Simulation summary

| Crystal | Space group | Theory | Real part of the dielectric function at 633 nm | Imaginary part of the dielectric function at 633 nm |
|---|---|---|---|---|
| AsSn4Te7 | P-3m1 | r2SCAN+rVV10 | 3.8 | 35 |
| Al4AuGe2Y | R-3m | r²SCAN | 15 | 16 |
| CaAg2Zn | Pnma | r²SCAN | -14 | 14 |
| La2Pt4AuAl3 | P-4m2 | r²SCAN | -5.4 | 14 |
| BBa2GePd6 | R-3m | r²SCAN | 4.9 | 20 |
| Ba2Ag3GaAl4 | P-4m2 | r²SCAN | -12 | 16 |
| Ga2In3Mg2 | P-1 | r²SCAN | -28 | 34 |
| C4Nb5Ti | C2/m | r²SCAN | 4.8 | 22 |
| Ag3Au12Sn | P4/mmm | r²SCAN | -13 | 5.6 |
| Sc3RuRh2Al3 | P-62m | r²SCAN | 6.6 | 13 |
| IrTa6W5 | Immm | r²SCAN | -2.8 | 25 |
| Ba2SnTaO6 | I4/m | r²SCAN | 2.6 | 0.56 |